AlN(10-10)/TiN(100) by r2SCAN+rVV10 (remark: an idealized interface; this method failed its lab check) → clamped-ion interfacial 1/C -0.5 m²/F, ΔEOT in the optical (ion-clamped) limit -0.2 angstrom
rhombohedral HfZrTaS6 (No. 146), in the HfZrTaSe6 lattice by r2SCAN+D3(BJ) → average nearest-neighbor distance ⟨dNN⟩ 2.515 angstrom, ⟨d⟩ from the S site to its 3 NNs 2.552 angstrom
hexagonal YHfPd4Al2 (No. 187) by DFT-r2SCAN → transition temperature Tc calculated with μ* set to 0.10 0.56 K, transition temperature Tc calculated with μ* set to 0.16 0.00 K
non-crystalline lanthanum-hafnium-oxygen (18.2 at.% La, 18.2 at.% Hf and 63.6 at.% O), W at the Hf position (W_Hf) by DFT-HSE06 (remark: this method failed its lab check; a learned potential made the glass) → standard deviation of the (+2/+1) charge transition level above the VBM across sites 0.17 eV, standard deviation of the (+1/0) charge transition level above the VBM across sites 0.16 eV, standard deviation of the (0/-1) charge transition level above the VBM across sites 0.19 eV
tetragonal SrAgGa6 (No. 123) by DFT-r2SCAN → average net Bader charge per Sr atom 1.38 e, average net Bader charge per Ag atom -0.57 e, average net Bader charge per Ga atom -0.14 e
monoclinic InGa3O6 (No. 8) by r2SCANh → electronic dielectric constant 3.68, min. optical phonon freq. (Γ point) 97 1/cm, highest zone-centre phonon wavenumber with the longitudinal-optical (LO) correction 827 1/cm
hexagonal CHF3 (No. 173), at 8 GPa by r2SCAN+rVV10 → computed smallest direct gap 11.23 eV
monoclinic Sc4Sb2AsP (No. 10) by DFT-r2SCAN → G 49.5 GPa, Young's modulus E 124 GPa, Poisson ratio (ν) 0.25, mass density 4.91 g/cm^3, B 82.6 GPa, universal anisotropy index A^U 0.61